Within HSE06 hybrid DFT, Zn₂BaN₂ (No. 141) is found to have a calculated band gap of 1.89 eV.